tetragonal Na4UO5 (sodium uranium oxide) (I4/m), (001)-oriented surface, thickness t = 9.2 Å
functional: N12
surface energy: 0.5 J/m²

tetragonal Pd4Te (palladium telluride) (P-42_1c), (110)-oriented surface, thickness t = 11.4 Å
functional: DFT (PBEsol)
surface energy: 1.0 J/m²

monoclinic MgZn3O4 (magnesium zinc oxide) (Cm), (010)-oriented surface, MgZn3O4-terminated, with MgZn3O4 beneath
functional: DFT (r2SCAN)
surface energy: 1.3 J/m²

monoclinic AlTi2O5 (aluminum titanium oxide) (C2/m), (20-3)-oriented surface
functional: DFT (r2SCAN)
surface energy: 0.9 J/m²